Crystal	Symmetry	System	expt.	Functional	Result
Ni2HfMg	#225	-	-	r2SCAN	plasma energy ħω_p 5.86 eV; Fermi-surface rms average of v_F 5.46 ×10⁵ m/s; ρλ 8.05 ×10⁻¹⁶ Ω m²
ScCuSn2	Cmcm	-	-	r2SCAN	closest Cu–Sn contact distance 2.44 Å; closest Sc–Sn contact distance 3.18 Å
LiNbIrAl	F-43m	-	-	r2SCAN	effective mass of electrons 0.30 m_e
Ra2OCl2	Ibam	-	-	r2SCAN+rVV10	effective mass of electrons 0.38 m_e
hcp Co	P63/mmc	-2.4% uniaxial strain along [1-100], other dimensions held	unstrained Co (hcp, P63/mmc): saturation moment per atom 1.7 μB	PBEsol	magnetic moment per atom 1.5 μB/atom
MoCoIr2	Ama2	-	-	r2SCAN	maximum spin moment within an atomic sphere 1.61 μ_B; ΔE (lowest non-altermagnetic order minus lowest altermagnetic order) -119 meV per magnetic atom
Zr2Hf2CN	#65	(1 0 0) slab, 7.5 Å thick film	-	r2SCAN	specific surface energy 2.2 J/m²
Sn2TiO4	#135	F substitutional on O (F_O), Wyck. 8h, x/a = 0.1, y/b = 0.62, z/c = 0	-	HSE06	transition level ε(+/0) measured from the VBM 1.39 eV; donor ionization energy (+/0) 0.57 eV
Cs5P5Se12	#81	-	optical gap 2.17 eV (approximate absorption edge)	vdW-DF-cx	calculated bandgap energy 1.3 eV
PdZrGe	#62	-	-	HSE06 with spin–orbit coupling	intrinsic S at 300 K -16 uV/K; intrinsic S at 600 K -18 uV/K; intrinsic S at 900 K -18 uV/K
Ru2MgTe5	#31	-	-	r2SCAN+rVV10	E_f -0.5 eV per atom
MoLa6O12	#148	-	-	r2SCAN	B/G ratio 2.43; longitudinal sound velocity v_L 5.74 km/s; transverse acoustic velocity 2.96 km/s; average sound velocity 3.31 km/s; θ_Debye 391 K; minimum lattice thermal conductivity κ_min 1.0 W/m·K
SnK2HBr5	#36	-	-	r2SCAN+rVV10	formation energy relative to the convex hull 59 meV atom⁻¹; cohesive energy E_c 2.88 eV per atom; volumetric mass density 3.68 g/cm3; spin-orbit-corrected formation energy per atom -1.201 eV per atom
corundum-type Ti2O3	R-3c	-	-	r2SCANh	C33 297 GPa; C44 92.8 GPa; C66 104 GPa
phenakite-type beryllium phosphorus nitride	-	temp. 300 K	-	r2SCAN	κ_L along a 79 W/m·K; lattice thermal conductivity along the b axis 79 W/m·K; κ_lat (c axis) 120 W/m·K
OsSi	Pm-3m	-	density 13.98 g/cm³ (CsCl type)	r2SCAN	modulus of elasticity in shear 147 GPa; E 383 GPa; Poisson's ratio ν 0.30; volumetric mass density 14.3 g/cm3; bulk modulus −V(∂P/∂V) 319 GPa; universal anisotropy index A^U 0.77
Ag2Mn2Fe(PO4)3	C2	-	-	r2SCAN+U	modulus of elasticity in shear 43.7 GPa; E 117 GPa; Poisson's ratio ν 0.34; volumetric mass density 4.81 g/cm3; bulk modulus −V(∂P/∂V) 121 GPa; universal anisotropy index A^U 0.31
AgCsI2	#129	-	-	r2SCAN	lowest optical-branch frequency at the BZ center (negative for an imaginary mode) 19.61 1/cm; average high-frequency dielectric constant 3.689; static refractive index n(0) averaged over directions 1.921; refractive index difference n_e − n_o -0.080
Zr3CoN	Cmcm	-	-	r2SCAN	EFG tensor eigenvalue V_zz for Co -6.31 ×10²¹ V/m²; EFG asymmetry parameter η at the Co site 0.99; size of the Co NMR quadrupolar coupling C_Q 64.1 MHz; highest nuclear quadrupole resonance frequency of cobalt 12.3 MHz; EFG tensor eigenvalue V_zz for N -0.50 ×10²¹ V/m²; EFG asymmetry parameter η at the N site 0.20
FeHfSi3	#194	-	-	r2SCAN	average volume per atom 15 Å³ per atom
Zr4AuC2S	P-6m2	-	-	r2SCAN	total spin magnetization with SOC 0.47 μB per formula unit
Rh3WTi2	#123	-	-	HSEsol	electronic density of states near the Fermi level (within about 0.2 eV) 0.516 states/eV per atom
Zr2LiNa3O6	#12	-	-	r2SCAN	energy separation ΔE to the next valence band 0.00 eV
PdF2 (palladium(II) fluoride)	#205	-	-	r2SCAN	elastic tensor component C11 149 GPa; elastic tensor component C12 101 GPa; elastic tensor component C44 45.7 GPa